First-principles data

DFT-r2SCAN run on CrHf6Sb2 (P-62m, #189) finished: mean spins with what they induce (Cr) = 2.54 μB